Calculated properties

crystal, symmetry, method, volume of the conventional unit cell (12 atoms) [Å³]
hexagonal tungsten vanadium sulfide (WV3S8), "P-6m2, #187", r2SCAN+D3(BJ), 210.9